At the r2SCAN meta-GGA level, Sr2Rh3Al10Si4 (I4/mmm) shows a volume of the conventional unit cell (38 atoms) of 687.4 Å³ and a volume per atom of 18.09 Å³. According to GFN1-xTB (tight binding), GaAl2PAs2 (P3m1) has a unit cell volume of 132.9 Å³ and a number of formula units Z of 1. At the optB86b-vdW level, CrMo3C2N2 (P-6m2) shows a unit cell volume of 77.62 Å³ and a number of atoms in the cell of 8. At the DFT (PBEsol) level, Hf3Nb2WN6 (Cmmm) shows a cell volume V (Z = 2) of 260.0 Å³. According to DFT-LDA, ordered SnS1.5Se0.5 (R-3m) has a unit-cell volume (hexagonal axes, 36 atoms) of 835.0 Å³. According to DFT (PBEsol), AlCu (R-3m) has a unit cell volume (hexagonal axes, Z = 3) of 79.97 Å³. At the DFT-LDA level, Al4NAs2P (R3m) shows a cell volume V (hexagonal axes) of 442.7 Å³, a number of formula units Z of 3 and a volume per atom of 18.45 Å³. According to PBE+U+D3(BJ), Zr3TiS8 (Pmm2) (remark: doubtful: it relaxed to a cell whose proportions differ from the given one's by over 8%) has a cell volume of 268.4 Å³ and a number of formula units Z of 1. According to HSE06 hybrid DFT, Ti6Nb2MoNi3 (Cmmm) has a conventional cell volume (24 atoms) of 361.6 Å³ and a volume per atom of 15.07 Å³. At the DFT (PBEsol) level, RbCaClBr2 (Cmcm) shows a conventional cell volume (20 atoms) of 626.1 Å³. According to HSE06 hybrid DFT, AcScTeO6 (P312) has a unit cell volume of 132.0 Å³ and a number of atoms in the cell of 9. According to SevenNet-l3i5 (machine-learned potential), Sr2MnFeO6 (P4/mmm) has a cell volume V (Z = 1) of 119.1 Å³ and a volume per atom of 11.91 Å³.